Crystal, Space group, Method, Cell volume (Z = 2) [Å³]
Hf5NbPd4Al6, "Amm2, #38", HSE, 577.4